First-principles data

GGA-PBEsol run on hexagonal zirconium cobalt germanide ZrCo₆Ge₆ in P6/mmm finished: unit cell volume = 166.6 Å³, number of formula units Z = 1
r²SCAN run on CsCl-type BePd finished: unit cell volume (Z = 1) = 22.25 Å³
PET-OMAD-S (machine-learned potential) run on Ta7W in P-4m2 finished: unit cell volume = 141.5 Å³, number of formula units Z = 1
r2SCAN+U run on triclinic CaCoO₇P₂ in P1̄ finished: unit cell volume (22 atoms) = 251.7 Å³